{"compound": "NbTeSe", "space_group": "R3m, #160", "method": "optB86b-vdW", "magnetic moment [μB/formula unit]": 0.00}
{"compound": "Tm3PtAg2", "space_group": "P-3m1, #164", "method": "r2SCAN+rVV10", "remark": "4f moments left out", "magnetic moment [μB/formula unit]": 0.00}
{"compound": "Sr2NiSeO6", "space_group": "Fm-3m, #225", "method": "r2SCAN", "magnetic moment [μB/formula unit]": 0.00}
{"compound": "RbYTe4", "space_group": "P4/nbm", "method": "r2SCAN+rVV10", "magnetic moment [μB/formula unit]": 0.00}
{"compound": "BiCuSe", "space_group": "Pnma, #62", "method": "r2SCAN+rVV10", "magnetic moment [μB/formula unit]": 0.00}
{"compound": "SrMgCl4", "space_group": "I41/a, #88", "method": "r2SCAN+rVV10", "magnetic moment [μB/formula unit]": 0.00}
{"compound": "TlAl3V4O16", "space_group": "R-3, #148", "method": "r2SCAN+rVV10", "magnetic moment [μB/formula unit]": 0.00}
{"compound": "pyrite-type NiAs2", "space_group": "Pa-3", "method": "r2SCAN", "magnetic moment [μB/formula unit]": 0.00}
{"compound": "FeIrPd2", "space_group": "I4/mmm, #139", "method": "r2SCAN", "magnetic moment [μB/formula unit]": 5.10}
{"compound": "NaCl-type CsI", "method": "r2SCAN+rVV10", "magnetic moment [μB/formula unit]": 0.00}
{"compound": "Cu2SnSeS2", "space_group": "Cc, #9", "method": "r2SCAN", "magnetic moment [μB/formula unit]": 0.00}
{"compound": "La2MnIr4Ge3", "space_group": "P-4m2, #115", "method": "r2SCAN", "magnetic moment [μB/formula unit]": 0.00}
{"compound": "KNiCoSe2", "space_group": "C222, #21", "method": "r2SCAN", "magnetic moment [μB/formula unit]": 0.00}
{"compound": "CrRh3", "space_group": "Pm-3m", "method": "OFR2", "remark": "other calculations of this phase find no net moment", "magnetic moment [μB/formula unit]": 1.35}
{"compound": "Hg3Cd8ZrSe12", "space_group": "P1, #1", "method": "r2SCAN+rVV10", "remark": "the magnetic order is undecided", "magnetic moment [μB/formula unit]": 1.32}
{"compound": "Fe3SnTe2", "space_group": "P63/mmc, #194", "method": "HSE06", "remark": "another spin order may be lower", "magnetic moment [μB/formula unit]": 8.59}
{"compound": "UH2(BH4)", "space_group": "P-3m1, #164", "method": "PBE", "magnetic moment [μB/formula unit]": 3.00}
{"compound": "Rb7Pb4O12", "space_group": "P-1, #2", "method": "r2SCAN", "remark": "the magnetic order is undecided", "magnetic moment [μB/formula unit]": 1.00}
{"compound": "V4Co2N", "space_group": "Fd-3m, #227", "method": "r2SCAN", "magnetic moment [μB/formula unit]": 3.38}
{"compound": "Li2CoCl4", "space_group": "Cmmm, #65", "method": "r2SCAN", "remark": "other calculations of this phase find no net moment", "magnetic moment [μB/formula unit]": 3.00}
{"compound": "Ba2Fe2O5", "space_group": "P4/mmm, #123", "method": "r2SCAN", "remark": "not the ground state", "magnetic moment [μB/formula unit]": 9.44}
{"compound": "HgV2O6", "space_group": "C2/m, #12", "method": "PBE", "magnetic moment [μB/formula unit]": 0.00}
{"compound": "Zn3MoO5", "space_group": "C2/m, #12", "method": "r2SCAN", "magnetic moment [μB/formula unit]": 0.00}
{"compound": "Zr2Ta4Al7", "space_group": "R-3m, #166", "method": "r2SCAN", "remark": "the magnetic order is undecided", "magnetic moment [μB/formula unit]": 0.57}
{"compound": "Cs2Cd3Te4", "space_group": "P42/mcm", "method": "r2SCAN+rVV10", "magnetic moment [μB/formula unit]": 0.00}
{"compound": "Sr2Cu2O5", "space_group": "Cmcm", "method": "r2SCAN", "magnetic moment [μB/formula unit]": 0.00}
{"compound": "Sr8P5", "space_group": "C2/m", "method": "r2SCAN+rVV10", "magnetic moment [μB/formula unit]": 0.85}
{"compound": "YHTe", "space_group": "P-6m2, #187", "method": "PBE", "magnetic moment [μB/formula unit]": 0.00}
{"compound": "BaGa2As2", "space_group": "P2/m", "method": "r2SCAN", "magnetic moment [μB/formula unit]": 0.00}
{"compound": "Cs2VF6", "space_group": "I4/mmm, #139", "method": "r2SCAN", "remark": "the magnetic order is undecided", "magnetic moment [μB/formula unit]": 1.00}
{"compound": "CsNb6I11", "space_group": "P6322, #182", "method": "r2SCAN+rVV10", "remark": "the magnetic order is undecided", "magnetic moment [μB/formula unit]": 0.00}
{"compound": "barysilite Pb8MnSi6O21", "method": "r2SCAN+U", "magnetic moment [μB/formula unit]": 5.00}